Computed values

K2Ge(IO3)6 (R-3), barium incorporated on the potassium sublattice (Ba(K)), chemical potential limit: equilibrium with host decomposition phases by r2SCAN with HSE06 band edges (remark: further charges may be stable) → formation energy with Fermi level in mid gap 0.75 eV
TaCu2Pd (Pmmn) by DFT (r2SCAN) → formation energy -0.09 eV/atom
C5H6N4OS (C2/c) by r2SCAN+rVV10 → energy above hull 126 meV/atom, cohesive energy 4.78 eV/atom, density 1.66 g/cm³
Bi7Ru3O18 (Cm) by DFT (r2SCAN) → electron density of states mass 2.3 m_e, effective density of conduction states at 300 K 9e+19 per cm³, distance to the next conduction band of its spin 0.20 eV, hole mass 1.1 m_e, hole density of states mass 1.3 m_e, effective density of valence states at 300 K 3.7e+19 per cm³
TaVO5 (Pnma) by r2SCAN+rVV10 → bulk modulus 118 GPa
CsPbScI6 (P312) by r2SCAN+rVV10 → energy above hull 62 meV/atom, cohesive energy 3.11 eV/atom, density 4.32 g/cm³, formation energy with spin-orbit coupling -1.203 eV/atom
Na2HgGeO4 (Pmn21) by DFT (r2SCAN) → nearest neighbours (Ge–O) 1.75 Å, nearest neighbours (Na–O) 2.23 Å, nearest neighbours (Hg–O) 2.26 Å
SrPtAs2 (Cmcm) by DFT (r2SCAN) → elastic constant (C11) 123 GPa, elastic constant (C12) 56.8 GPa, elastic constant (C13) 58.0 GPa, elastic constant (C22) 149 GPa, elastic constant (C23) 59.8 GPa, elastic constant (C33) 146 GPa
BeO (I4/m) by DFT (r2SCAN) → mean Bader charge (Be) 1.76 e, mean Bader charge (O) -1.76 e
La4AuPTe2 (P2/m) by r2SCAN+rVV10 → mean Bader charge (La) 1.57 e, mean Bader charge (Au) -1.71 e, mean Bader charge (P) -1.87 e, mean Bader charge (Te) -1.35 e
CsCeSn2Br8 (P-1) by r2SCAN+U → electron mass (along [1−10]) 10 m_e
ordered Zr0.5Hf0.5N (Pmmn), cell parameters taken from ZrTiN2 by v2-sregTM → density of states within about 0.2 eV of the Fermi level 0.284 states/eV per atom